Simulation summary

At the DFT (r2SCAN) level, La2Cu3Zn5 [P-4m2] shows a volume of 18.5 Å³ per atom.